First-principles data

| formula | symmetry | method | result |
|---|---|---|---|
| Y4PSeS2 | P2/m | r2SCAN | NN Y–S separation 2.74 angstrom; NN Y–P separation 2.76 angstrom; NN Y–Se separation 2.88 angstrom |
| Y3Mg9Ag2 | Immm | r2SCAN | NN Mg–Ag separation 2.85 angstrom; first-neighbor distance r(Mg–Mg) 2.92 angstrom; NN Y–Ag separation 3.10 angstrom; NN Y–Mg separation 3.30 angstrom |
| La2PH3 | P-3m1 | r2SCAN | NN La–H separation 2.45 angstrom; first-neighbor distance r(H–H) 2.55 angstrom; NN La–P separation 2.99 angstrom |
| Na2TlNp3Te6 | C2/m | r2SCAN+rVV10 | NN Np–Te separation 3.14 angstrom; NN Na–Te separation 3.28 angstrom; NN Tl–Te separation 3.35 angstrom |